Fe7(BF4)2F18 (P-1) / r2SCAN+U / total magnetic moment per formula unit 4.00 μB
2H-VS2 / OFR2 (remark: other calculations of this phase find no net moment) / total magnetic moment per formula unit 0.93 μB
Rb2Cr2O7 (C2/c) / r2SCAN / total magnetic moment per formula unit 0.00 μB
MnZn2CoSe4 (P-42m) / r2SCAN (remark: doubtful: the cells may be in different spin or electronic states, so their differences needn't come from the stated change; another spin order may be lower) / total magnetic moment per formula unit 8.0 μB
NaHf4N5 (R-3m) / r2SCAN+rVV10 / total magnetic moment per formula unit 0.00 μB
VFeCoGe (F-43m) / r2SCAN / total magnetic moment per formula unit 2.0 μB
LiNi8 (I4/mmm) / r2SCAN / total magnetic moment per formula unit 5.35 μB
alpha-GeS / HSE06 / total magnetic moment per formula unit 0.00 μB
C15 LaNi2 (Fd-3m) / r2SCAN / total magnetic moment per formula unit 0.00 μB
Li2PbBi2 (I4mm) / r2SCAN+rVV10 / total magnetic moment per formula unit 0.00 μB
Hf18Rh2Bi7 (P-62m) / r2SCAN / total magnetic moment per formula unit 0.00 μB
Ag16Ga8Al8Se31S (P1) / HSEsol / total magnetic moment per formula unit 0.00 μB
Sr3FeSb2O9 (C2/m) / r2SCAN+U / total magnetic moment per formula unit 0.00 μB
Sn2Te5 (C2/m) / r2SCAN+rVV10 / total magnetic moment per formula unit 0.00 μB
Cr3Si (Pm-3n) / r2SCANh (remark: in its own antiferromagnetic order) / total magnetic moment per formula unit 0.00 μB
BaCaPb2Sn2 (R-3m) / r2SCAN / total magnetic moment per formula unit 0.00 μB
Tl2NiMnO6 (R3) / r2SCAN+U / total magnetic moment per formula unit 5.0 μB
CoSn (P6/mmm) / r2SCAN (remark: the magnetic order is undecided) / total magnetic moment per formula unit 0.00 μB
Rb2Mn2CrS4 (Ibam) / r2SCAN / total magnetic moment per formula unit 0.00 μB
Sc2Re (P-3m1) / r2SCAN (remark: the magnetic order is undecided) / total magnetic moment per formula unit 0.00 μB
HfPdMn (I4mm) / BEEF-vdW (remark: not the ground state) / total magnetic moment per formula unit 3.31 μB
CoRuP (F-43m) / r2SCAN / total magnetic moment per formula unit 0.00 μB
MnAlW2O8 (Pc) / r2SCAN+U / total magnetic moment per formula unit 0.00 μB
Li14Mn2O9 (P-3) / HISS (remark: another spin order may be lower) / total magnetic moment per formula unit 10.0 μB